Mg$_3$Ag$_2$Au$_4$ in C2/c, monoclinic by r²SCAN → bare plasma frequency ω$_{pl}$ 5.56 eV, Fermi velocity v$_F$ (rms) 9.08 ×10⁵ m/s, ρ$_{0λ}$ product 15.4 ×10⁻¹⁶ Ω m², minimum plasma frequency 4.75 eV, max. plasma freq. 6.12 eV, electrical resistivity times electron mean free path (ρ·λ) for transport along the best axis 13.0 ×10⁻¹⁶ Ω m²
Ti$_5$RhIr$_6$ in Immm, orthorhombic by r²SCAN → bare plasma frequency ω$_{pl}$ 2.69 eV, Fermi velocity v$_F$ (rms) 2.93 ×10⁵ m/s, ρ$_{0λ}$ product 23.2 ×10⁻¹⁶ Ω m², minimum plasma frequency 2.13 eV, max. plasma freq. 3.12 eV, electrical resistivity times electron mean free path (ρ·λ) for transport along the best axis 17.2 ×10⁻¹⁶ Ω m²